Calculated properties

Formula, System, Functional, E_bind (isolated defects minus complex) for EF at the VBM [eV], E_bind (isolated defects minus complex) for EF at midgap [eV], E_bind (isolated defects minus complex) for EF at the CBM [eV], E_bind (isolated defects minus complex) for neutral defects [eV]
InP (indium monophosphide), N at the P position neighboring Zn at the In position, HSE06, -0.07, -0.07, -0.07, -0.07